Calculated properties

Task: estimate the DFT-r2SCAN result for YSF (R-3m).
Answer: unit cell volume (hexagonal axes, 18 atoms) 351.4 Å³

Task: estimate the DFT-PBEsol result for CuTaNbSb3 (I212121).
Answer: unit cell volume 463.3 Å³ and number of formula units Z 4

Task: estimate the r2SCAN+rVV10 result for Cs4HgP2S8 (P-1).
Answer: unit cell volume (Z = 1) 458.0 Å³

Q: What does DFT-PBEsol give for GdN (Fm-3m)?
A: The unit cell volume (Z = 4) is 119.4 Å³ and the volume per atom is 14.93 Å³.